KScP2Se7 in C2; r2SCAN+rVV10; conventional cell volume (22 atoms): 627.2 Å³
CuFeIn2O5 in P-6m2; r2SCAN+U; conventional cell volume (9 atoms): 114.2 Å³
WHfMoO6 in P1; HSE (remark: not the ground state); conventional cell volume (9 atoms): 167.7 Å³
ScAgOSe in P4/nmm; MACE-MPA-0 (machine-learned potential); conventional cell volume: 136.2 Å³; number of formula units Z: 2; volume per atom: 17.03 Å³
SrMgAg2Zn2 in P-3m1; GGA-PBEsol; conventional cell volume: 126.0 Å³; number of atoms in the cell: 6
CaAu2Ga6 in P4/mmm; r²SCAN; conventional cell volume (Z = 1): 172.1 Å³
AuAgO2 in Pmna; rev-vdW-DF2+U; conventional cell volume: 118.8 Å³; number of atoms in the cell: 8
MnRu2Se5 in Cmc2_1; r²SCAN; conventional cell volume: 2914 Å³; number of atoms in the cell: 160
Cs3RbAg2P2 in Pm; r2SCAN+D4+SOC; conventional cell volume: 269.4 Å³; number of formula units Z: 1; volume per atom: 33.67 Å³
GeSiC2 in P3m1; GGA-PBE; conventional cell volume: 90.66 Å³; number of formula units Z: 2; volume per atom: 11.33 Å³
AuCu2Sn3 in P-3m1; PW91; conventional cell volume: 250.0 Å³; number of formula units Z: 2; volume per atom: 20.84 Å³
TaPtSe4 in P2/m; rev-vdW-DF2; conventional cell volume (6 atoms): 135.5 Å³
AgSbSn in Pmc2_1; r²SCAN; conventional cell volume: 148.4 Å³; number of formula units Z: 2; volume per atom: 24.74 Å³
K2U2Se5 in Cmce; r2SCAN+rVV10; conventional cell volume (36 atoms): 998.6 Å³
LaPd5 in P6/mmm; SCAN; conventional cell volume (Z = 1): 109.4 Å³; volume per atom: 18.23 Å³
BaCu2MnCl8 in C2/m; r2SCAN+U+rVV10; conventional cell volume (24 atoms): 608.9 Å³; volume per atom: 25.37 Å³